Calculated properties

Calculations on ZrIr in P4/mmm with PBEsol yield an elastic Debye temperature of 249.1 K.
Calculations on LaOS in Cmce with r²SCAN + spin-orbit coupling yield a undoped Seebeck coefficient (a, 900 K) of -728 μV/K, a undoped Seebeck coefficient (b, 900 K) of -72 μV/K and a undoped Seebeck coefficient (c, 900 K) of -91 μV/K.